DFT (r2SCAN) gives TaCoRu2 (P4/mmm) a highest spin moment in any atom-centred sphere of 1.41 Bohr magnetons.